DFT results

With r2SCAN, we obtain for PrNi3 (R-3m) a cell volume per atom of 15.0 Å³ per atom.
Calculations on trigonal Zr₂PdMn₃Al₂ (P3m1) (FM state) with PBEsol yield a cell volume per atom of 16.0 Å³ per atom.
With r2SCAN, we obtain for trigonal SrYPt₂Zn₂ (P3̄m1) a cell volume per atom of 21.8 Å³ per atom.
With r2SCAN, we obtain for tetragonal CaY₅Ru₄ (P4/mmm) a cell volume per atom of 23.0 Å³ per atom.